the learned potential PET-MAD, at its own relaxed structure and not DFT's predicts that Th₃OsAs₂ (No. 129) has a volume, as a learned potential alone relaxes it of 26.35 Å³ per atom, a formation energy, as a learned potential alone relaxes it of -1.139 eV per atom and an energy above rivals, as a learned potential alone relaxes it of 21 meV per atom.
the learned potential PET-OMATPES, at its own relaxed structure and not DFT's gives BaFeBe₂H₈ (No. 164) a volume, as a learned potential alone relaxes it of 10.17 Å³ per atom, a formation energy, as a learned potential alone relaxes it of -0.194 eV per atom and an energy above rivals, as a learned potential alone relaxes it of 77 meV per atom.
the learned potential PET-MAD, at its own relaxed structure and not DFT's predicts that CsPd₂Hg₃ (No. 191) has a volume, as a learned potential alone relaxes it of 26.18 Å³ per atom, a formation energy, as a learned potential alone relaxes it of -0.263 eV per atom and an energy above rivals, as a learned potential alone relaxes it of 39 meV per atom.
a learned potential, which relaxed it where DFT didn't gives Hf₆PtCd (No. 200) a volume, as a learned potential alone relaxes it of 20.23 Å³ per atom, a formation energy, as a learned potential alone relaxes it of -0.233 eV per atom and an energy above rivals, as a learned potential alone relaxes it of 97 meV per atom.
a learned potential, which relaxed it where DFT didn't predicts that La3NiPd4 (P-6) has a volume, as a learned potential alone relaxes it of 21.34 Å³ per atom, a formation energy, as a learned potential alone relaxes it of -0.738 eV per atom and an energy above rivals, as a learned potential alone relaxes it of 30 meV per atom.
a learned potential, which relaxed it where DFT didn't predicts that Na₂C₃O₇ (No. 4) has a volume, as a learned potential alone relaxes it of 13.46 Å³ per atom, a formation energy, as a learned potential alone relaxes it of -1.675 eV per atom and an energy above rivals, as a learned potential alone relaxes it of 44 meV per atom.
the learned potential PET-MAD, at its own relaxed structure and not DFT's predicts that CaCu₂O₃ (No. 59) has a volume, as a learned potential alone relaxes it of 11.82 Å³ per atom, a formation energy, as a learned potential alone relaxes it of -1.545 eV per atom and an energy above rivals, as a learned potential alone relaxes it of 47 meV per atom.
a learned potential, which relaxed it where DFT didn't predicts that B₇Se₂ (No. 5) has a volume, as a learned potential alone relaxes it of 10.85 Å³ per atom, a formation energy, as a learned potential alone relaxes it of -0.121 eV per atom and an energy above rivals, as a learned potential alone relaxes it of 19 meV per atom.
the learned potential PET-MAD, at its own relaxed structure and not DFT's predicts that Sc4Mg3Zr2Cd3 (P-62m) has a volume, as a learned potential alone relaxes it of 22.92 Å³ per atom, a formation energy, as a learned potential alone relaxes it of 0.002 eV per atom and an energy above rivals, as a learned potential alone relaxes it of 185 meV per atom.
the learned potential PET-MAD, at its own relaxed structure and not DFT's gives AsTe2 (C2/m) a volume, as a learned potential alone relaxes it of 29.96 Å³ per atom, a formation energy, as a learned potential alone relaxes it of 0.039 eV per atom and an energy above rivals, as a learned potential alone relaxes it of 45 meV per atom.
a learned potential, which relaxed it where DFT didn't predicts that CaY2Cu2 (Cmcm) has a volume, as a learned potential alone relaxes it of 26.15 Å³ per atom, a formation energy, as a learned potential alone relaxes it of -0.125 eV per atom and an energy above rivals, as a learned potential alone relaxes it of 68 meV per atom.
the learned potential PET-OMATPES, at its own relaxed structure and not DFT's gives Rb2Mn3As2O9 (P-3m1) a volume, as a learned potential alone relaxes it of 15.29 Å³ per atom, a formation energy, as a learned potential alone relaxes it of -1.741 eV per atom and an energy above rivals, as a learned potential alone relaxes it of 134 meV per atom.
the learned potential PET-MAD, at its own relaxed structure and not DFT's predicts that KNa₄LiBi₂ (No. 166) has a volume, as a learned potential alone relaxes it of 28.24 Å³ per atom, a formation energy, as a learned potential alone relaxes it of -0.483 eV per atom and an energy above rivals, as a learned potential alone relaxes it of 67 meV per atom.
a learned potential, which relaxed it where DFT didn't predicts that La₅Pb₃P (No. 193) has a volume, as a learned potential alone relaxes it of 31.54 Å³ per atom, a formation energy, as a learned potential alone relaxes it of -1.003 eV per atom and an energy above rivals, as a learned potential alone relaxes it of -12 meV per atom.
a learned potential, which relaxed it where DFT didn't gives Na₂ZrSb₂ (No. 164) a volume, as a learned potential alone relaxes it of 27.10 Å³ per atom, a formation energy, as a learned potential alone relaxes it of -0.481 eV per atom and an energy above rivals, as a learned potential alone relaxes it of 169 meV per atom.